Calculated properties

Task: estimate the HSE06+SOC result for n-type carriers in ZrNI (R-3m, rhombohedral).
Answer: thermoelectric power (TEP) at 900 K with doping of 1e+18 per cubic centimetre -622 uV/K, thermoelectric power (TEP) at 900 K with doping of 1e+19 per cubic centimetre -472 uV/K, thermoelectric power (TEP) at 900 K with doping of 1e+20 per cubic centimetre -274 uV/K and thermoelectric power (TEP) at 900 K with doping of 1e+21 per cubic centimetre -85 uV/K

Q: What does r²SCAN shifted to the HSE06 gap give for SrSnF6 (R-3)?
A: The long-wavelength refractive index is 1.35, the ion-clamped dielectric constant is 1.82, the refractive index at a wavelength of 589 nm is 1.35, the birefringence in the long-wavelength limit is 0.000, the birefringence at 589 nm is 0.000 and the constringence is 92.

Task: estimate the DFT-r2SCAN result for Sc2FeAl (P4/mmm).
Answer: volume 18.1 Å³ per atom

Q: What does r²SCAN+rVV10 give for α'-Sr2SiO4 (Pnma)?
A: The volume is 13.7 Å³ per atom.

Task: estimate the r²SCAN+U result for the strontium iron iridium oxide SrFeIrO6 (P312, trigonal).
Answer: elastic modulus c11 194 GPa, elastic modulus c12 91.6 GPa, elastic modulus c13 63.6 GPa, elastic modulus c33 113 GPa, elastic modulus c44 40.2 GPa and elastic modulus c15 -17.8 GPa

Task: estimate the PET-MAD-S 1.6+D3(BJ) (machine-learned potential) result for Bi4As4Se8TeS3 (Pm, monoclinic).
Answer: heat of formation -0.25 eV atom⁻¹

Q: What does r²SCAN+rVV10 give for the rubidium magnesium telluride Rb2MgTe2 (Ibam, orthorhombic) (temperature: 300 K)?
A: The median speed of heat-carrying phonons along the lowest-κ direction is 0.90 km s⁻¹ and the median relaxation time τ of the heat carriers in the most thermally resistive direction is 7.3 ps.

Q: What does r²SCAN+rVV10 give for Ba3SiS5 (I4/mcm, tetragonal)?
A: The highest phonon frequency ω_max is 577 1/cm, the maximum ω_LO(Γ) is 576 1/cm, the mean phonon frequency is 190 1/cm, the θ_D (from mean phonon frequency) is 364 K, the width of the largest phonon bandgap is 153 1/cm and the zero-point energy is 35.3 meV/atom.

Task: estimate the MACE-MPA-0 (machine-learned potential) result for Sc2MnGa intermetallic (P4/mmm, tetragonal).
Answer: heat of formation -0.33 eV atom⁻¹

Task: estimate the r²SCAN+rVV10 with HSE06 band edges result for Fm-3m Ba2MgWO6(111) on I4122 CdAs2(110).
Answer: VBO (Ba2MgWO6 relative to CdAs2) -1.92 eV and CBO (Ba2MgWO6 relative to CdAs2) 1.46 eV

Task: estimate the r²SCAN+U+rVV10 result for the potassium lithium manganese bromide KLiMnBr6 (P312, trigonal).
Answer: N_V (300 K) 4.5e+20 cm⁻³, valence-band separation E_v1 − E_v2 within the VBM spin channel 0.00 eV and energy distance to the opposite-spin VBM 0.08 eV

Q: What does HSE06+SOC give for holes in zirconium selenide ZrSe2 (P63mc, hexagonal)?
A: The thermoelectric power (TEP) at 300 K with doping of 1e+18 per cubic centimetre is 443 uV/K, the thermoelectric power (TEP) at 300 K with doping of 1e+19 per cubic centimetre is 257 uV/K, the thermoelectric power (TEP) at 300 K with doping of 1e+20 per cubic centimetre is 111 uV/K and the thermoelectric power (TEP) at 300 K with doping of 1e+21 per cubic centimetre is 27 uV/K.

Q: What does DFT-HSE06 give for half-Heusler CoVGe?
A: The heat of formation is -0.29 eV atom⁻¹.

Task: estimate the DFT-r2SCAN result for VH2 on InP(001).
Answer: interface energy E_int 0.73 J m⁻²

Task: estimate the r²SCAN+U result for the lithium manganese fluoride LiMnF4 (P21/c, monoclinic).
Answer: elastic modulus c46 -12.3 GPa

Task: estimate the DFT-r2SCAN result for Ca2CuGe6 (Amm2).
Answer: 3d-projected local density of states at the Fermi level per eV per calcium atom 0.29, 3d-projected local density of states at the Fermi level per eV per copper atom 0.090, 4s-projected local density of states at the Fermi level per eV per germanium atom 0.036 and 4p-projected local density of states at the Fermi level per eV per germanium atom 0.32